First-principles data

- Na5AuAs2 (R-3m): DFT (r2SCAN) energy above hull 0.0 meV/atom, cohesive energy 2.39 eV/atom, density 4.12 g/cm³, formation energy with spin-orbit coupling -0.571 eV/atom
- Ca4TbO(BO3)3 (Cm): DFT (r2SCAN) (remark: 4f levels left out) energy above hull 2 meV/atom, density 3.80 g/cm³